K5Te3 (space group I4/m) by HSE06 with spin–orbit coupling -> undoped conductivity σ along lattice vector a divided by scattering time τ at 600 K 0.00054 ×10¹⁸ per Ω m s, undoped conductivity σ along lattice vector a divided by scattering time τ at 900 K 0.0064 ×10¹⁸ per Ω m s, intrinsic σ/τ along c at 600 K 0.13 ×10¹⁸ per Ω m s, intrinsic σ/τ along c at 900 K 2.0 ×10¹⁸ per Ω m s
Ga2SrTe4 (space group Cccm, #66) by HSE06 with spin–orbit coupling -> undoped conductivity σ along lattice vector a divided by scattering time τ at 600 K 0.0012 ×10¹⁸ per Ω m s, undoped conductivity σ along lattice vector a divided by scattering time τ at 900 K 0.033 ×10¹⁸ per Ω m s, ratio of b-axis electrical conductivity to relaxation time at 600 K without doping 0.00077 ×10¹⁸ per Ω m s, ratio of b-axis electrical conductivity to relaxation time at 900 K without doping 0.024 ×10¹⁸ per Ω m s, intrinsic σ/τ along c at 600 K 0.00072 ×10¹⁸ per Ω m s, intrinsic σ/τ along c at 900 K 0.023 ×10¹⁸ per Ω m s
ordered Sr0.5Ca1.5Si (space group Pmc2_1, #26) by r2SCAN with spin–orbit coupling (remark: The undoped crystal's own electrons and holes change the coefficient by 10 μV/K or more up to 10¹⁸ per cm³ at 600 K and up to 10¹⁹ at 900 K, and the second set's often at heavier doping and lower temperature too. Those values, of which some even have their sign reversed, hang on the gap, and on giving electrons and holes the same relaxation time. r2SCAN usually makes a gap too narrow. HSE06 gives these bands a gap of 0.81 eV) -> intrinsic σ/τ at 600 K 0.011 ×10¹⁸ per Ω m s, intrinsic σ/τ at 900 K 0.17 ×10¹⁸ per Ω m s
ZnCd2Te2Se (space group Cmc2_1, #36) by r2SCAN with spin–orbit coupling -> undoped conductivity σ along lattice vector a divided by scattering time τ at 600 K 3.6e-05 ×10¹⁸ per Ω m s, undoped conductivity σ along lattice vector a divided by scattering time τ at 900 K 0.0030 ×10¹⁸ per Ω m s, ratio of b-axis electrical conductivity to relaxation time at 600 K without doping 3.4e-05 ×10¹⁸ per Ω m s, ratio of b-axis electrical conductivity to relaxation time at 900 K without doping 0.0029 ×10¹⁸ per Ω m s, intrinsic σ/τ along c at 600 K 3.6e-05 ×10¹⁸ per Ω m s, intrinsic σ/τ along c at 900 K 0.0031 ×10¹⁸ per Ω m s